{"compound": "TiVPt2", "space_group": "P4/mmm", "method": "r²SCAN", "log moment slope with log volume": 3.38, "hydrostatic bulk modulus [GPa]": 205}
{"compound": "MgAg2Ga", "space_group": "Fm-3m", "method": "r²SCAN", "plasma frequency [eV]": 7.83, "rms Fermi velocity [×10⁵ m/s]": 13.8, "resistivity times mean free path [×10⁻¹⁶ Ω m²]": 11.3}